Calculated properties

| formula | space group | method | volume of the conventional unit cell [Å³] | number of atoms in the cell |
|---|---|---|---|---|
| Ti4Au4C3 | P4/mmm | DFT-r2SCAN | 149.5 | 11 |